HSE12 predicts that Cs2PoI6 (Fm-3m) (+3% biaxial strain in the (110) plane) has a calculated minimum direct band gap of 2.775 eV.

r2SCAN predicts that La2BeSiN (P21/m) has an unscreened Drude plasma energy of 2.30 eV, a minimum principal-axis bare plasma energy ħω_p,min of 1.36 eV, a lowest bulk plasmon energy of 12.84 eV, a solar-weighted absorptance of an optically thick sample of 59 %, a luminous transmittance of a 10 nm thick film of 41 % and a bandwidth of hyperbolic dispersion of 0.00 eV.

r²SCAN+U gives Ra2MoF8 (C2/m) a magnetic moment on the molybdenum atom of 1.08 μ_B.

DD-RSH-CAM gives a Hf substitutional on Al (HfAl) in Al7BN8 (Cm) (site 4b at 0.34 0.24 0.17) a charge-state transition level (+1/0) referenced to the VBM of 4.36 eV, a donor ionization energy (+1/0) of 1.61 eV, an acceptor ionization energy (0/−1) of 4.74 eV, a charge-state transition level (0/−1) under the CBM of 1.22 eV, a charge-state transition level (−1/−3) referenced to the VBM of 5.64 eV and a charge-state transition level (−1/−3) under the CBM of 0.32 eV.